Simulation summary

silicon strontium aluminum oxide glass (Si0.37Sr0.37Al0.26O1.5) by r2SCAN+rVV10 (remark: a learned potential made the glass) → harmonic heat capacity (500 K) 0.709 J/(g K), harmonic heat capacity (600 K) 0.743 J/(g K)
amorphous Co51B25Cr16Al8 by r2SCAN (remark: a learned potential made the glass) → harmonic heat capacity (100 K) 0.224 J/(g K), harmonic heat capacity (150 K) 0.334 J/(g K), harmonic heat capacity (200 K) 0.404 J/(g K), harmonic heat capacity (250 K) 0.450 J/(g K), harmonic heat capacity (300 K) 0.481 J/(g K), harmonic heat capacity (400 K) 0.517 J/(g K)
amorphous C76H14B10 at 1.926 g/cm³ by r2SCAN+rVV10 (remark: a learned potential made the glass) → harmonic heat capacity (500 K) 1.42 J/(g K), harmonic heat capacity (600 K) 1.61 J/(g K)
Te-In-Se glass (18 at.% In and 12 at.% Se, balance Te) by r2SCAN+rVV10 (remark: a learned potential made the glass) → harmonic heat capacity (100 K) 0.174 J/(g K), harmonic heat capacity (150 K) 0.191 J/(g K), harmonic heat capacity (200 K) 0.198 J/(g K), harmonic heat capacity (250 K) 0.202 J/(g K), harmonic heat capacity (300 K) 0.204 J/(g K), harmonic heat capacity (400 K) 0.206 J/(g K)
amorphous Ta74Ge17Ti9 oxide by r2SCAN+rVV10 (remark: a learned potential made the glass) → harmonic heat capacity (100 K) 0.141 J/(g K), harmonic heat capacity (150 K) 0.207 J/(g K), harmonic heat capacity (200 K) 0.257 J/(g K), harmonic heat capacity (250 K) 0.296 J/(g K), harmonic heat capacity (300 K) 0.326 J/(g K), harmonic heat capacity (400 K) 0.366 J/(g K)
an amorphous solid of 49.0% Na2O, 1.0% La2O3, 50.0% B2O3 by moles by r2SCAN+rVV10 (remark: a learned potential made the glass) → harmonic heat capacity (500 K) 1.17 J/(g K), harmonic heat capacity (600 K) 1.24 J/(g K)
silicon boron yttrium oxide glass (Si0.37B0.34Y0.29O1.685) by r2SCAN+rVV10 (remark: a learned potential made the glass) → harmonic heat capacity (500 K) 0.794 J/(g K), harmonic heat capacity (600 K) 0.843 J/(g K)
aluminum lanthanum zirconium oxide glass (Al0.61La0.25Zr0.14O1.57) by r2SCAN+rVV10 (remark: a learned potential made the glass) → harmonic heat capacity (500 K) 0.623 J/(g K), harmonic heat capacity (600 K) 0.649 J/(g K)